Calculated properties

STe$_8$ (C2, no. 5), temperature: 300, bands: hse06, carriers: electrons, doping: 19 / phonons at Γ and the response to a field (r2SCAN+rVV10) / static permittivity, as AMSET was given it 33.2 / polar phonon's effective energy 13 meV
Pd8Te (I4/mmm) / r²SCAN / mean Bader basin volume (Pd) 15.3 Å³ / mean Bader basin volume (Te) 17.9 Å³
Co$_2$Sc$_2$Ti (Immm, no. 71) / r²SCAN / largest spin moment within a sphere 0.25 μB
ordered In$_{0.75}$Al$_{0.25}$P (P$\bar{4}$3m, no. 215) / r²SCAN / strongest Raman line 308 cm-1 / strongest Raman line percent of area 37 / strongest Raman line efficiency 740 ×10⁻⁹ per cm per sr / total Raman efficiency 2000 ×10⁻⁹ per cm per sr / mean electronic permittivity 8.91
Cu$_2$Si$_2$Sr (I4/mmm, no. 139) / r2SCANh / magnetic moment 0.0 μB/atom
Al$_3$Hf$_4$ (P6/mmm, no. 191) / r²SCAN / electron phonon coupling lambda 0.20 / three lowest branches share of lambda 21 % / superconducting temperature 0.00 K / superconducting temperature anisotropic 0.00 K / Sommerfeld coefficient with phonon enhancement 6.5 mJ/(K² mol of formula units) / states of both spins at Fermi level 0.33 per eV per atom
LiRh(10$\bar{1}$1) surface (P$\bar{6}$m2, no. 187), Li-terminated, with Rh beneath / r²SCAN / work function 3.7 eV
B1 zirconium mononitride / r²SCAN / density 7.25 g/cm³ / cohesive energy 7.18 eV/atom / states at Fermi level 0.325 per eV per atom [measured: density 7.349 g/cm³ (NaCl type, X-ray density), cohesive energy 335 kcal/mol]
La$_4$MgO$_{13}$Si$_3$ (P6$_3$, no. 173) / r²SCAN / hole mass (along c) 2.1 m_e
NaO$_{12}$Pb$_3$SnV$_3$(0001) surface (P$\bar{3}$, no. 147) / r²SCAN / surface ionization energy 6.2 eV
Ag$_2$GeTe$_3$ (Cmc2$_1$, no. 36) / r2SCAN+D3(BJ)-ATM / volume 31 Å³/atom
BeF$_4$H$_4$LiN (Pna2$_1$, no. 33) / r²SCAN / mean Bader charge (Li) 0.91 e / mean Bader charge (Be) 1.78 e / mean Bader charge (N) -1.17 e / mean Bader charge (H) 0.51 e / mean Bader charge (F) -0.89 e
Bi$_2$GaIn$_8$ (Immm, no. 71) / r²SCAN / reflectance (450 nm) 81 % / reflectance (550 nm) 82 % / reflectance (633 nm) 84 % / reflectance (650 nm) 84 %
beta-uranium disilicide (P6/mmm, no. 191) / r²SCAN / electrons per atom (filled shells, U 6d) 2.9 / band centre from the Fermi level (filled shells, U 6d) -3.35 eV / electrons per atom (filled shells, U 5f) 3.0 / band centre from the Fermi level (filled shells, U 5f) -0.69 eV / electrons per atom (filled shells, Si 3p) 2.6 / band centre from the Fermi level (filled shells, Si 3p) -4.14 eV
ordered In$_{0.25}$Al$_{0.75}$As$_{0.875}$P$_{0.125}$ (P3m1, no. 156) / GGA-PBEsol / formation energy -0.4 eV/atom
Hg$_4$KNa$_2$ (I4/mmm, no. 139) / r²SCAN / nearest neighbours (Hg–Hg) 3.00 Å / nearest neighbours (Na–Na) 3.14 Å / nearest neighbours (K–Hg) 3.46 Å
FeCoB glass (atomic ratio Fe:Co:B = 66:22:12) / r²SCAN (remark: a learned potential made the glass; some cells are partly ordered) / density 7.73 g/cm³
C$_{10}$H$_{18}$ (P2$_1$/c, no. 14) / r2SCAN+rVV10 / electron density of states mass 3.5 m_e / effective density of conduction states at 300 K 1.7e+20 per cm³ / distance to the next conduction band 0.00 eV / hole mass 3.5 m_e / hole density of states mass 8.1 m_e / effective density of valence states at 300 K 5.7e+20 per cm³
MgTiIr2 (Fm-3m) / HSE / calculated band gap 0.5 eV
PtAg5 (Cmmm) / r²SCAN / elastic Debye temperature 226.2 K
Sc4SbN3 (P63/mmc) / r²SCAN / rms displacement at 298 K (Sc, c) 0.060 Å / rms displacement at 298 K (Sc, perpendicular to c) 0.060 Å / rms displacement at 298 K (Sb, c) 0.061 Å / rms displacement at 298 K (Sb, perpendicular to c) 0.078 Å / rms displacement at 298 K (N, c) 0.067 Å / rms displacement at 298 K (N, perpendicular to c) 0.064 Å
Ca2Nb2O7 (P21) / an optimally tuned hybrid with spin-orbit coupling / calculated band gap 5.2 eV [measured: Ca2Nb2O7 (phase not stated): band gap 4.3 eV (powder)]
AlGaN$_2$(0001)/YSi interface / r2SCAN with HSE06 band edges (remark: this method failed its lab check) / electron barrier -0.47 eV / hole barrier 4.65 eV
Ag$_2$BeS$_4$Sn (I$\bar{4}$2m, no. 121) / r²SCAN / bulk modulus 66 GPa